[r2SCAN meta-GGA] Ac2CuO4 [Pbcm]: unit cell volume (Z = 4) = 426.4 Å³, volume per atom = 15.23 Å³
[r2SCAN meta-GGA] L12 ZrIr3 [Pm-3m]: unit cell volume = 61.88 Å³, number of atoms in the cell = 4
[r2SCAN meta-GGA] Pd5Al3 [Pbam]: unit cell volume (16 atoms) = 228.6 Å³
[r2SCAN meta-GGA] MgMn2Sb2 [P-3m1]: unit cell volume (5 atoms) = 120.7 Å³
[r2SCAN meta-GGA] Mg3Al7Si4O22 [Amm2]: unit cell volume (Z = 4) = 1485 Å³
[r2SCAN+U] fresnoite-type Tl2V3O8: unit cell volume = 433.2 Å³, number of atoms in the cell = 26
[rev-vdW-DF2] Sc2N [R-3m]: unit cell volume (hexagonal axes, Z = 3) = 141.6 Å³
[r2SCAN meta-GGA] Mn2RhSe4 [C2/m]: unit cell volume (14 atoms) = 272.0 Å³
[PET-OMAD-S (machine-learned potential)] Zn4Pt2GaSi [P-6m2]: unit cell volume (8 atoms) = 121.3 Å³, volume per atom = 15.16 Å³
[r2SCAN meta-GGA] Mg2PdAu [P4/mmm]: unit cell volume (Z = 1) = 66.36 Å³
[r2SCAN+rVV10] AgMgScCl6 [P312]: unit cell volume = 212.3 Å³, number of formula units Z = 1
[TM] MgHgO2 [R-3m]: unit cell volume (hexagonal axes, 12 atoms) = 159.3 Å³